Calculated properties

- Rb2CrO4 (Pnma), (001) surface, ending in Rb over 2 O, from the bulk band edges: r²SCAN surface ionization energy 5.63 eV
- RbFeRhAs2 (No. 119): HSE06 calculated band gap 0.00 eV
- LaAlSe2 (No. 31): PET-OMat-S (machine-learned potential) bulk modulus 53 GPa
- Hf2ZrO (No. 9): MACE-MPA-0 (machine-learned potential) (remark: without LO-TO splitting) highest zone-center phonon frequency 401 cm-1
- K6PaO6 (No. 148): r²SCAN other spins edge below the valence band top 0.25 eV, other spins edge above the conduction band bottom 2.85 eV
- SrLaAu2 (No. 123): r²SCAN colour CIELAB (L*) 84, colour CIELAB (a*) -10, colour CIELAB (b*) 38, colour CIELAB (C*) 39
- Ag6Si2O7 (silver pyrosilicate) (No. 4): HSE06 calculated least direct gap 1.81 eV, calculated band gap with spin-orbit coupling 1.48 eV
- MnNi2 (No. 71): r²SCAN formation energy -0.13 eV/atom